When MgFeRhPt in F-43m is calculated with r2SCAN + SOC, the orbital magnetic moment of iron with spins along the a axis is 0.040 Bohr magnetons, the orbital magnetic moment of rhodium with spins along the a axis is 0.025 Bohr magnetons and the orbital magnetic moment of platinum with spins along the a axis is 0.080 Bohr magnetons.
We ran r2SCAN + SOC on Rh₂FeGa in No. 225 and found that its orbital magnetic moment of rhodium with spins along the a axis is 0.025 Bohr magnetons and its orbital magnetic moment of iron with spins along the a axis is 0.051 Bohr magnetons.
We ran r2SCAN + SOC on TiCoIn₅ in No. 123 and found that its orbital magnetic moment of cobalt with spins along c is 0.063 Bohr magnetons and its orbital magnetic moment of titanium with spins along the a axis is -0.027 Bohr magnetons.
When Ti₄MoAu₃ in No. 123 is calculated with r2SCAN + SOC, the orbital magnetic moment of molybdenum with spins along c is 0.001 Bohr magnetons and the orbital magnetic moment of molybdenum with spins along the a axis is -0.003 Bohr magnetons.